DFT results

Within PBEsol+DMFT, CaRh2Al2 (P4/mbm) is found to have an electronic heat capacity coefficient γ of 3.535 mJ/(mol K²). Within PBEsol+DMFT, β-molybdenum monoboride (MoB) (Cmcm) (+1% biaxial strain in the (010) plane) is found to have an electronic heat capacity coefficient γ of 2.406 mJ/(mol K²). Measurements on unstrained MoB (phase not stated) find a Sommerfeld coefficient of 2.32 mJ/(mol K²). Within PBEsol+DMFT, Sc₂NbPt₆Ni₃ (C2/m) is found to have an electronic heat capacity coefficient γ of 15.67 mJ/(mol K²). Zr₃Ti₃SiAs₂ (P6̄2m) was studied in PBEsol+DMFT, where its electronic heat capacity coefficient γ equals 8.019 mJ/(mol K²). CrTi₃C₂N₂ (P6̄m2) was studied in PBEsol+DMFT, where its electronic heat capacity coefficient γ equals 41.584 mJ/(mol K²). Within PBEsol+DMFT, WRh (Pmma) is found to have an electronic heat capacity coefficient γ of 3.452 mJ/(mol K²). CaRh2B2 (Fddd) was studied in PBEsol+DMFT, where its electronic heat capacity coefficient γ equals 2.190 mJ/(mol K²). CoSnPb (P4/mbm) was studied in PBEsol+DMFT, where its electronic heat capacity coefficient γ equals 6.564 mJ/(mol K²). Within PBEsol+DMFT, V₃CN₂ (Amm2) is found to have an electronic heat capacity coefficient γ of 4.602 mJ/(mol K²). NiAg₂Cu₄ (R3m) (at 10 GPa) was studied in PBEsol+DMFT, where its electronic heat capacity coefficient γ equals 10.157 mJ/(mol K²). TaW₂Nb (C2/m) was studied in PBEsol+DMFT, where its electronic heat capacity coefficient γ equals 7.196 mJ/(mol K²). TiCuAl4 (Cmmm) was studied in PBEsol+DMFT, where its electronic heat capacity coefficient γ equals 8.856 mJ/(mol K²).